Simulation summary

Calculations on orthorhombic PtCuAuZn in Pmmm with r²SCAN yield a Cu-site Vzz of 2.40 ×10²¹ V/m², an EFG asymmetry parameter η at the Cu site of 1, a magnitude of e²qQ/h at the Cu site of 12.8 MHz, a highest NQR transition frequency for Cu of 7.38 MHz, a Zn-site Vzz of 3.05 ×10²¹ V/m² and an EFG asymmetry parameter η at the Zn site of 0.06.
Calculations on rhombohedral Ti2GeN in R-3m with r²SCAN yield a Ti-site Vzz of -0.17 ×10²¹ V/m², an EFG asymmetry parameter η at the Ti site of 0.00, a magnitude of e²qQ/h at the Ti site of 1.04 MHz, a highest NQR transition frequency for Ti of 0.224 MHz, a Ge-site Vzz of -21.0 ×10²¹ V/m² and an EFG asymmetry parameter η at the Ge site of 0.00.
Calculations on tetragonal La2YGaO in P4/mmm with r²SCAN yield a La-site Vzz of -8.03 ×10²¹ V/m², an EFG asymmetry parameter η at the La site of 0.21, a magnitude of e²qQ/h at the La site of 40.0 MHz, a highest NQR transition frequency for La of 8.53 MHz, an Y-site Vzz of -11.1 ×10²¹ V/m² and an EFG asymmetry parameter η at the Y site of 0.00.
With r²SCAN, we obtain for tetragonal Cs3ZnF5 in I4/mcm a Zn-site Vzz of -1.16 ×10²¹ V/m², an EFG asymmetry parameter η at the Zn site of 0.00, a magnitude of e²qQ/h at the Zn site of 3.42 MHz and a highest NQR transition frequency for Zn of 1.03 MHz.